Calculated properties

| Crystal | Space group | Method | Remark | Result |
|---|---|---|---|---|
| CrPd9Zn2 | P4/mmm | r2SCAN | - | unit-cell volume (Z = 1) 175.1 Å³ |
| BaLaTiS<sub>4</sub> (barium lanthanum titanium sulfide) | P4/nmm | HSE06 | - | conventional cell volume 358.7 Å³; number of formula units Z 2 |
| Hf<sub>5</sub>Si<sub>3</sub> (hafnium silicide) | P6<sub>3</sub>/mcm | PBE | - | cell volume 296.4 Å³; number of atoms in the cell 16; volume per atom 18.53 Å³ |
| CdSnSb2 | I-42d | r2SCAN+rVV10 | - | cell volume V (Z = 4) 550.3 Å³; volume per atom 34.39 Å³ |
| TbScTa<sub>2</sub>O<sub>8</sub> (terbium scandium tantalum oxide) | C2 | PBEsol | - | cell volume 276.7 Å³; number of formula units Z 2 |
| Zn<sub>3</sub>BeSe<sub>3</sub>Te | P3m1 | r2SCAN | - | unit cell volume (8 atoms) 182.5 Å³ |
| La-Au-Mg-Sn compound La<sub>2</sub>Au<sub>2</sub>MgSn | P3m1 | r2SCAN | - | unit-cell volume (6 atoms) 159.7 Å³ |
| Si2GeO6 | C2 | HSE06 | - | unit cell volume (Z = 2) 240.6 Å³ |
| NiAs-type MnN | P6<sub>3</sub>/mmc | PBE | not the ground state | volume of the unit cell 33.64 Å³; number of atoms in the cell 4 |
| BaSiO<sub>3</sub> | P2<sub>1</sub>2<sub>1</sub>2<sub>1</sub> | r2SCAN | - | volume of the unit cell (20 atoms) 321.8 Å³ |
| CuTiVS<sub>4</sub> (copper titanium vanadium sulfide) | Pmma | r2SCAN | - | unit cell volume (28 atoms) 490.3 Å³ |
| LiMg4Be6AlH24 | Cm | r2SCAN | - | volume of the unit cell 748.1 Å³; number of atoms in the cell 72; volume per atom 10.39 Å³ |